First-principles data

compound  space group  functional  remark  result
tetragonal TiAg₃  I4/mmm, tetragonal  r²SCAN  another spin order may be lower  total spin moment per formula unit 1.02 μB
monoclinic ScPtGe₂As₅  C2/m, monoclinic  r²SCAN+rVV10  -  net moment per formula unit 0.00 μB
tetragonal Fe₄Co  I4/m, tetragonal  GGA-PBE  -  magnetic moment per formula unit 11.74 μB
trigonal Sc₃Al₂N₄  P3̄m1, trigonal  r²SCAN  -  magnetic moment per formula unit 0.00 μB
monoclinic CrTi₁₇O₃₆  Cm, monoclinic  r²SCAN+U  the magnetic order is undecided  total magnetization per formula unit 2.00 μ_B
hexagonal Ca₃Ni₅  P6₃/mmc, hexagonal  r²SCAN  -  total magnetic moment per formula unit 0.97 μB
tetragonal Fe₂PdPt₉  P4/mmm, tetragonal  r²SCAN  -  magnetic moment per formula unit 10.07 μB
orthorhombic Ti₄NbN₃  Cmcm, orthorhombic  r²SCAN  -  magnetic moment per formula unit 0.00 μB
cubic Rb₂NaFeF₆  Fm3̄m, cubic  GGA-PBE  -  net magnetic moment 0.00 μB/formula unit
triclinic WMoOBr₇  P1, triclinic  r²SCAN+rVV10  -  net magnetic moment 0.00 μB/formula unit
tetragonal Mn₃Pt₁₂Sn  P4/mmm, tetragonal  r²SCAN  -  total magnetic moment 14.09 μB per formula unit
FeAl  Pnma  WC  another spin order may be lower  magnetic moment per formula unit 1.90 μB
Sc7P3  P63mc  r²SCAN  -  magnetic moment per formula unit 1.10 μB
LiInSiTe4  I-4  r²SCAN+rVV10  -  total spin moment 0.00 μB per formula unit
tetragonal Ti₃CuAu₂  P4/nmm, tetragonal  r²SCAN  -  total spin moment per formula unit 0.00 μB
ZrFeCo4  F-43m  r²SCAN  -  total magnetic moment 8.66 μB per formula unit